crystal & space group & method & remark & result \\
\hline
Sr15LaBi12Br4 & C2221 & r²SCAN+rVV10 & the magnetic order is undecided & largest atomic moment 0.21 μB; magnetisation 0.01 T \\
LiMnMoO4F & Cc & r²SCAN & - & largest atomic moment 4.10 μB; magnetisation 0.00 T; lead of parallel spins over the best other order -19 meV per magnetic atom \\
Mn3P2 (manganese(II) phosphide) & C2/m & r²SCAN+rVV10 & - & largest atomic moment 3.60 μB; magnetisation 0.00 T; size of the spin polarisation at Fermi level 0.00 %; lead of parallel spins over the best other order -91.2 meV per magnetic atom \\
MnZn2As2 & P-3m1 & r²SCAN & - & largest atomic moment 4.41 μB; magnetisation 0.00 T; size of the spin polarisation at Fermi level 0.00 %; lead of parallel spins over the best other order -30.5 meV per magnetic atom \\
CoSn2 (cobalt distannide) & I4/mcm & r²SCAN & - & largest atomic moment 0.59 μB; magnetisation 0.00 T; size of the spin polarisation at Fermi level 0.00 %; lead of parallel spins over the best other order -18.3 meV per magnetic atom \\
Cu2GeO5 & P-1 & r²SCAN & - & largest atomic moment 0.60 μB; magnetisation 0.00 T \\
Ni3ZrO5 & P3 & r²SCAN+U & - & largest atomic moment 1.68 μB; magnetisation 0.00 T; lead of parallel spins over the best other order -62 meV per magnetic atom \\
CoV2S4 & C2/m & r²SCAN & - & largest atomic moment 2.25 μB; magnetisation 0.10 T; size of the spin polarisation at Fermi level 100 %; lead of parallel spins over the best other order -49 meV per magnetic atom \\
Ag2Pd3O9 & Immm & r²SCAN & the magnetic order is undecided & largest atomic moment 0.27 μB; magnetisation 0.02 T; size of the spin polarisation at Fermi level 25 %; lead of parallel spins over the best other order 0.0 meV per magnetic atom \\
Sc10Ga3Te3 & P-62m & r²SCAN+rVV10 & - & largest atomic moment 0.18 μB; magnetisation 0.00 T; size of the spin polarisation at Fermi level 0.00 %; lead of parallel spins over the best other order -4 meV per magnetic atom \\
EuIrGa3 & Pm-3m & r²SCAN & - & largest atomic moment 6.65 μB; magnetisation 0.29 T; size of the spin polarisation at Fermi level 12 %; lead of parallel spins over the best other order -19 meV per magnetic atom \\
Mo2Ni3P & Fd-3m & r²SCAN & the magnetic order is undecided & largest atomic moment 0.13 μB; magnetisation 0.09 T; size of the spin polarisation at Fermi level 25 %; lead of parallel spins over the best other order 1 meV per magnetic atom \\